Computed values

Pt2 Se6 Sn1 V1 (space group P6_3/mcm) / r²SCAN+rVV10 / unit-cell volume: 484.2 Å³ / number of formula units Z: 2 / volume per atom: 24.21 Å³
AsSe2S3F (space group P1) / rVV10 / unit cell volume: 168.5 Å³ / number of formula units Z: 1
Br6 Pd1 Pt1 (space group R-3) / HSEsol / volume of the unit cell (hexagonal axes): 585.4 Å³ / number of formula units Z: 3 / volume per atom: 24.39 Å³
Fe1 Ni1 (space group C2/c) / MACE-MPA-0 (machine-learned potential) / cell volume: 183.1 Å³ / number of atoms in the cell: 16 / volume per atom: 11.44 Å³
Cs1 K1 La1 Nb1 O5 (space group P4/nmm) / r2SCAN / volume of the unit cell: 320.6 Å³ / number of atoms in the cell: 18
Mg4ZnO5 (space group I4/m) / PBEsol+U / unit cell volume (20 atoms): 188.6 Å³
Na2 Nb1 O6 Ta1 (space group R3) / SevenNet-0 (machine-learned potential) / unit cell volume (hexagonal axes): 371.7 Å³ / number of formula units Z: 3 / volume per atom: 12.39 Å³
PdAg5 (space group Cmmm) / HSE06 / unit-cell volume: 206.2 Å³ / number of atoms in the cell: 12
Sb2 V1 Zr6 (space group P-62m) / OFR2 / unit cell volume (9 atoms): 192.7 Å³ / volume per atom: 21.41 Å³
Cd1 Ga4 Mg1 O8 (space group F-43m) / PET-MAD-S 1.6 (machine-learned potential) / cell volume V: 611.6 Å³ / number of formula units Z: 4
CuAu-type NiPt / MEAM (force field) / volume of the conventional unit cell (Z = 1): 25.99 Å³
Ag1 K1 O1 (space group I4/mmm) / r²SCAN+rVV10 / cell volume V: 514.1 Å³ / number of atoms in the cell: 24 / volume per atom: 21.42 Å³
Be2SeS (space group P-4m2) / r²SCANh / cell volume: 62.84 Å³ / number of formula units Z: 1 / volume per atom: 15.71 Å³
Sr4GeSe5 (space group I4) / HSEsol / unit cell volume: 573.6 Å³ / number of formula units Z: 2 / volume per atom: 28.68 Å³
Fe1 Rh2 Sn1 (space group I4/mmm) / HSE06 / unit cell volume (Z = 2): 119.2 Å³ / volume per atom: 14.90 Å³
As2 Pd2 Pr1 (space group I4/mmm) / r2SCAN / cell volume V: 192.7 Å³ / number of formula units Z: 2 / volume per atom: 19.27 Å³
La2Ta4SiGe3C2 (space group I4mm) / PBEsol / cell volume V: 424.2 Å³ / number of atoms in the cell: 24
Ga2 N3 Y1 (space group P-3m1) / PET-MAD-S 1.6+D3(BJ) (machine-learned potential) / unit cell volume: 65.59 Å³ / number of formula units Z: 1
Nd1 O9 Ta3 (space group P2_1/m) / HSE06 / cell volume: 334.9 Å³ / number of formula units Z: 2
Hg3 S1 Se5 Zn3 (space group P3m1) / HSE06 / volume of the conventional unit cell (Z = 1): 308.2 Å³
B1 Se3 W1 (space group R-3m) / r²SCAN+rVV10 / unit-cell volume (hexagonal axes, Z = 6): 565.8 Å³
ordered LaErMgIn0.5Al0.5 (space group Fmm2) / r2SCAN / cell volume (32 atoms): 871.4 Å³ / volume per atom: 27.23 Å³
Ir1 O4 Ta1 (space group I4_1md) / SevenNet-l3i5 (machine-learned potential) / conventional cell volume: 280.3 Å³ / number of atoms in the cell: 24
Ni1 Pd1 Si1 (space group P4/nmm) / r2SCAN / cell volume (6 atoms): 75.52 Å³